Within r²SCAN, tetragonal BeGeB2N4 (I-42m) (temperature: 300) is found to have a lattice thermal conductivity along c at 300 K by the Boltzmann equation in r2SCAN of 123.42 W/(m K). rhombohedral BiRhO3 (R3c) (temperature: 300) was studied in r²SCAN, where its lattice thermal conductivity along c at 300 K by the Boltzmann equation in r2SCAN equals 10.32 W/(m K). GaAl2P3 (Imm2) (temperature: 300, grain: 20) was studied in r²SCAN, where its lattice thermal conductivity along c at 300 K by the Boltzmann equation in r2SCAN equals 41.18 W/(m K). triclinic CuAl2Se3I (P1) (temperature: 300) was studied in r²SCAN, where its lattice thermal conductivity along c at 300 K by the Boltzmann equation in r2SCAN equals 1.61 W/(m K). LiGa2Al3O8 (P4332) (temperature: 300) was studied in r²SCAN, where its lattice thermal conductivity along c at 300 K by the Boltzmann equation in r2SCAN equals 29.03 W/(m K). Within r²SCAN+rVV10, orthorhombic Ba2HgSe3 (Pnma) (temperature: 300) is found to have a lattice thermal conductivity along c at 300 K by the Boltzmann equation in r2SCAN of 0.76 W/(m K). trigonal Al2Ta6O11 (P-3m1) (temperature: 300) was studied in r²SCAN, where its lattice thermal conductivity along c at 300 K by the Boltzmann equation in r2SCAN equals 18.13 W/(m K) and its ratio of the lattice thermal conductivity to the linear expansion at 300 K in r2SCAN equals 6.66 MW/m. Within r²SCAN, tetragonal ZnAl2GeN4 (I-42m) (temperature: 300) is found to have a lattice thermal conductivity along c at 300 K by the Boltzmann equation in r2SCAN of 74.62 W/(m K). Within r²SCAN+rVV10, monoclinic Sc2OSe2 (C2/m) (temperature: 300) is found to have a lattice thermal conductivity along c at 300 K by the Boltzmann equation in r2SCAN of 3.23 W/(m K). Within r²SCAN, orthorhombic Zn2GaO2N (Cmc21) (temperature: 300) is found to have a lattice thermal conductivity along c at 300 K by the Boltzmann equation in r2SCAN of 38.75 W/(m K). Within r²SCAN, phenakite (beryllium silicate) (temperature: 300, grain: 1000) is found to have a lattice thermal conductivity along c at 300 K by the Boltzmann equation in r2SCAN of 80.73 W/(m K). rhombohedral Al4B6O15 (R3) (temperature: 300) was studied in r²SCAN, where its lattice thermal conductivity along c at 300 K by the Boltzmann equation in r2SCAN equals 23.01 W/(m K) and its ratio of the lattice thermal conductivity to the linear expansion at 300 K in r2SCAN equals 3.64 MW/m.